Simulation summary

Task: estimate the SevenNet-l3i5+D3(BJ) (machine-learned potential) result for RbO₃F (space group R3m).
Answer: cell volume per atom 22.0 Å³ per atom

Task: estimate the Boltzmann equation in PET-MAD, on a structure that the potential relaxed and DFT didn't result for Na₂PtS₂ (space group Cmc2₁) (temperature: 300).
Answer: average lattice thermal conductivity at 300 K from the Boltzmann transport equation with a machine-learned potential 2.39 W/m·K, κ_ph at 300 K along the most thermally conductive direction, from the BTE using a machine learning potential (MLP) 5.43 W/m·K, lattice contribution to the thermal conductivity at 300 K, minimized over direction (Boltzmann equation, ML interatomic potential) 0.76 W/m·K, κ_ph anisotropy ratio (max/min, 300 K, MLFF + BTE) 7.18, average isotopically pure lattice thermal conductivity at 300 K (BTE, machine-learning potential) 2.40 W/m·K and average phonon broadening relative to mode frequency at 300 K from the BTE with a machine-learning force field 3.9 %

Task: estimate the r2SCAN result for YAsS (space group Pnma).
Answer: cell volume per atom 20.9 Å³ per atom

Q: What does r²SCAN+U+rVV10 give for CrNbO4 (space group Cmmm)?
A: The magnetization M is 0.00 μB per atom.

Q: What does r2SCAN give for Mg₅Ag₃Sb (space group P6₃/mcm)?
A: The width of the hyperbolic energy window is 0.00 eV, the chroma √(a*² + b*²) is 1, the CIELAB L* is 92, the CIELAB a* is 0.00, the b* is 0.00 and the smallest principal plasma frequency ħω_p is 4.52 eV.

Q: What does HSE06 give for Na₂PdBr₅ (space group P1)?
A: The calculated energy gap is 0.78 eV.

Q: What does r²SCAN+rVV10 give for PbBi₂Po₂Te₂ (space group R-3m)?
A: The minimum optical vibrational frequency is 30 cm-1 and the ω_max(Γ) with LO–TO splitting is 134 cm-1.

Q: What does PBE give for manganese tetrathiomolybdate (MnMoS₄) (space group I-4)?
A: The largest local moment is 3.62 Bohr magnetons, the magnetization is 0.00 T and the energy change from FM to the most stable non-FM ordering is -112 meV per magnetic atom.

Q: What does r2SCAN give for lutetium arsenate (LuAsO₄) (space group I4₁/amd)?
A: The κ_L along the highest-κ direction at 300 K (r2SCAN, BTE) is 12.45 W/m·K, the cutoff MFP giving half of the total lattice thermal conductivity at 300 K by the BTE with the r2SCAN meta-GGA is 50.3 nm, the isotope-pure κ_ph at T = 300 K, averaged over directions (BTE, r2SCAN) is 10.65 W/m·K and the proportion of heat-carrying phonon scattering due to four-phonon interactions in an r2SCAN BTE calculation at 300 K is 4 %.

Task: estimate the PET-OMat-S (machine-learned potential) result for an α-thorium(110) slab (t_film = 7.0 Å).
Answer: surface energy per unit area 1.15 J/m^2

Task: estimate the r2SCAN result for KCuNiO₃ (space group C2/c).
Answer: magnetization M 0.00 μB per atom

Q: What does r2SCAN give for BeB2O4 (space group I-42d)?
A: The shear elastic modulus is 203 GPa and the modulus of elasticity is 494 GPa.